Computed values

AlBi2K2Na (space group Ibam, No. 72) / r2SCAN+rVV10 shifted to the HSE06 gap / long-wavelength limit of the optical refractive index n∞ 3.01 / optical dielectric constant 9.08 / index of refraction at 589 nm 3.71 / Δn(λ → ∞) 0.224 / birefringence (λ = 589 nm) 0.408 / photon energy at which the direct absorption coefficient reaches 1 μm⁻¹ 1.20 eV
AgGa5Y (space group P4/mmm, No. 123) / r2SCAN meta-GGA / electric field gradient Vzz at Y -1.31 ×10²¹ V/m² / quadrupole asymmetry parameter for yttrium 0.00 / electric field gradient Vzz at Ag -0.24 ×10²¹ V/m² / quadrupole asymmetry parameter for silver 0.00
Sc2Hf4Ga3N3 (space group C2/c) / r2SCAN meta-GGA / Sc 3d electron count per atom (filled states) 1.7 / centroid of the occupied Sc 3d PDOS (EF = 0) -2.54 eV / Hf 5d electron count per atom (filled states) 2.7 / centroid of the occupied Hf 5d PDOS (EF = 0) -3.09 eV / Ga 4s electron count per atom (filled states) 1.2 / centroid of the occupied Ga 4s PDOS (EF = 0) -6.24 eV
InAl3P4 (space group P-43m), holes / HSE06 + SOC / Seebeck coefficient S at T = 300 K and doping concentration 1e+18 cm⁻³ 584 uV/K / Seebeck coefficient S at T = 300 K and doping concentration 1e+19 cm⁻³ 388 uV/K / Seebeck coefficient S at T = 300 K and doping concentration 1e+20 cm⁻³ 204 uV/K / Seebeck coefficient S at T = 300 K and doping concentration 1e+21 cm⁻³ 65 uV/K
film of Al(001) on rock salt-type MgO(001) / r2SCAN+rVV10 (remark: this method failed a lab check: a work of adhesion's change between two substrates) / separation work 0.52 J/m2 / work of adhesion (limited to the metal's work of cohesion) 0.52 J/m2 / wetting angle θ 124 degrees
F-43m CdTe(110) on Cmce P(010) / r2SCAN+rVV10 with HSE06 band edges / VBM of the film relative to the substrate -0.93 eV / CBM of the film relative to the substrate -0.03 eV
monoclinic hafnium(IV) oxide (space group P21/c, No. 14), Y_Hf–Si_Hf pair / HSE06 hybrid DFT (remark: the host may rearrange around Y_Hf(+1)) / Eb (energy cost of separating the pair) for Fermi level at the host's own trapped hole's level 0.56 eV
ordered Sr0.5Ca0.5MgSn (space group P3m1, No. 156) / r2SCAN meta-GGA / Mg–Sn nearest-neighbor distance 2.90 Å / Ca–Mg nearest-neighbor distance 3.27 Å / Sr–Sn nearest-neighbor distance 3.36 Å